DFT (r2SCAN) gives LiCr5Se8 (Cm) a Curie temperature of 171 K, a mean-field ordering temperature of 324 K, an asymptotic Curie temperature of 277 K, an energy width of the spin-wave spectrum of 95 meV, a spin-wave stiffness of 72 meV Å² and a micromagnetic exchange constant of 1.4 pJ/m.
DFT (r2SCAN) predicts that V6FeCo (P4/mmm) has a Curie temperature of 443 K and an asymptotic Curie temperature of -1220 K.
r2SCAN+U gives Ti3VO8 (C222) a Curie temperature of 2.4 K, a mean-field ordering temperature of 3.3 K, an asymptotic Curie temperature of 3.3 K, an energy width of the spin-wave spectrum of 3.0 meV, a spin-wave stiffness of 8.2 meV Å² and a micromagnetic exchange constant of 0.02 pJ/m.
DFT (r2SCAN) predicts that BaCoRuO5 (P-1) has a Curie temperature of 477 K, a mean-field ordering temperature of 917 K, an asymptotic Curie temperature of -940 K and an energy width of the spin-wave spectrum of 230 meV.
DFT (r2SCAN) gives Pb2Sb2O7 (Fd-3m) a Curie temperature of 37 K, a mean-field ordering temperature of 67 K, an asymptotic Curie temperature of 67 K and an energy width of the spin-wave spectrum of 481 meV.
r2SCAN+U predicts that NaMoF6 (C2/m) has a Curie temperature of 0.56 K, a mean-field ordering temperature of 0.73 K, an asymptotic Curie temperature of 0.73 K, an energy width of the spin-wave spectrum of 0.66 meV, a spin-wave stiffness of 1.9 meV Å² and a micromagnetic exchange constant of 0.01 pJ/m.
DFT (r2SCAN) predicts that YFe2Si2 (I4/mmm) has a Curie temperature of 989 K, a mean-field ordering temperature of 1610 K, an asymptotic Curie temperature of 1610 K and an energy width of the spin-wave spectrum of 711 meV.
DFT (r2SCAN) gives Co5RhS8 (F-43m) a Curie temperature of 250 K, a mean-field ordering temperature of 301 K, an asymptotic Curie temperature of 301 K and an energy width of the spin-wave spectrum of 102 meV.
DFT (r2SCAN) predicts that Mn2Pt2O7 (Fd-3m) has a Curie temperature of 416 K, a mean-field ordering temperature of 567 K and an asymptotic Curie temperature of 567 K.
DFT (r2SCAN) gives Y8Mg2In (C2/m) a Curie temperature of 12 K, a mean-field ordering temperature of 17 K, an asymptotic Curie temperature of 13 K and an energy width of the spin-wave spectrum of 238 meV.
DFT (r2SCAN) gives RhPd3Pt4 (I4/mmm) a Curie temperature of 223 K, a mean-field ordering temperature of 318 K, an asymptotic Curie temperature of 262 K and an energy width of the spin-wave spectrum of 705 meV.
DFT (r2SCAN) gives GaCr2O6 (P42/mnm) a Curie temperature of 474 K, a mean-field ordering temperature of 669 K, an asymptotic Curie temperature of 669 K and an energy width of the spin-wave spectrum of 414 meV.